trigonal Ac6CdS14Si2 in P3, #143; r²SCAN+rVV10; mean Bader charge on cadmium atoms 0.92 e; mean Bader charge on actinium atoms 2.11 e; mean Bader charge on silicon atoms 2.71 e; mean Bader charge on sulfur atoms -1.35 e
ScZrSb2 in R-3m; r²SCAN+rVV10; reflectance at 450 nm 43 %; reflectance at 550 nm 41 %; reflectance at 633 nm 44 %; reflectance at 650 nm 43 %